First-principles data

We ran r2SCAN+rVV10 on Ba₂NiPt (R3m, rhombohedral) and found that its site moments (Ni) is 0.41 μB and its site moments (Pt) is 0.10 μB. We ran r2SCAN+U on HgCoPuO₆ (P3̄1c, trigonal) and found that its energy above hull is 102 meV/atom, its density is 8.75 g/cm³ and its formation energy with spin-orbit coupling is -1.637 eV/atom. When Se (C222₁, orthorhombic) is calculated with HSE06 with spin–orbit coupling, the undoped conductivity over relaxation time (900 K) is 5.4e-05 ×10¹⁸ per Ω m s. When Cmcm TlI(010) on P-3m1 CaZn2As2(0001) is calculated with r2SCAN+rVV10, the work of separation is 0.44 J/m², the shortest distance across is 2.85 Å and the interface dipole is -0.53 eV. When CaAuCdIn (Cmc2₁, orthorhombic) is calculated with DFT (r2SCAN), the states at the Fermi level per eV per atom of its element (Ca 3d) is 0.36, the states at the Fermi level per eV per atom of its element (Au 5d) is 0.059, the states at the Fermi level per eV per atom of its element (Cd 4d) is 0.009, the states at the Fermi level per eV per atom of its element (In 5s) is 0.036 and the states at the Fermi level per eV per atom of its element (In 5p) is 0.61. We ran DFT (r2SCAN) on NbMn2NiP2 (Pmc21) and found that its shear modulus is 87 GPa and its Young's modulus is 219 GPa. When a Pt contact to AlGaN₂ (0001) is calculated with r2SCAN with HSE06 band edges (remark: this method failed its lab check), the electron barrier is 2.54 eV and the hole barrier is 1.64 eV. When LiLaBi (P6₃/mmc, hexagonal) is calculated with r2SCAN+rVV10, the mean Bader charge (Li) is 0.84 e, the mean Bader charge (La) is 1.24 e and the mean Bader charge (Bi) is -2.08 e.